First-principles data

Task: estimate the r2SCAN meta-GGA result for RbNaSe<sub>2</sub>O<sub>7</sub> in P-1.
Answer: unit-cell volume 351.3 Å³ and number of formula units Z 2

Q: What does GGA-PBEsol give for In<sub>3</sub>Ga<sub>2</sub>P<sub>2</sub>As<sub>3</sub> in R3m?
A: The unit-cell volume (hexagonal axes) is 745.9 Å³ and the number of formula units Z is 3.

Q: What does r2SCAN meta-GGA give for α-PbO2-type GeO<sub>2</sub>?
A: The cell volume V (12 atoms) is 109.6 Å³.

Task: estimate the GGA-PBE result for Hf3Si4N7 in Immm.
Answer: unit cell volume 278.0 Å³, number of formula units Z 2 and volume per atom 9.930 Å³

Task: estimate the GGA-PBE result for HfS2 in Fd-3m.
Answer: unit cell volume (48 atoms) 1118 Å³

Task: estimate the HSE06 hybrid DFT result for Hf<sub>3</sub>Fe<sub>2</sub>Ni in P4/mmm.
Answer: conventional cell volume (6 atoms) 93.46 Å³ and volume per atom 15.58 Å³

Task: estimate the GFN1-xTB (tight binding) result for Ru in R-3m.
Answer: cell volume V (hexagonal axes) 126.8 Å³ and number of atoms in the cell 9

Task: estimate the MACE-MPA-0 (machine-learned potential) result for Al<sub>2</sub>GaP<sub>2</sub>As in I4mm.
Answer: volume of the unit cell 205.6 Å³, number of atoms in the cell 12 and volume per atom 17.13 Å³

Task: estimate the MACE-MPA-0 (machine-learned potential) result for PbAl<sub>2</sub>SnO<sub>6</sub> in R32.
Answer: unit cell volume (hexagonal axes, 30 atoms) 331.6 Å³

Task: estimate the DFT-LDA result for Pb<sub>6</sub>C<sub>5</sub>Ge in P31m.
Answer: volume of the conventional unit cell 241.8 Å³ and number of formula units Z 1

Q: What does r2SCAN+rVV10 give for SiAsH in P3m1?
A: The unit cell volume (3 atoms) is 57.96 Å³.

Task: estimate the r2SCAN meta-GGA result for LaCuZn<sub>3</sub> in Cmcm.
Answer: unit cell volume 375.0 Å³, number of atoms in the cell 20 and volume per atom 18.75 Å³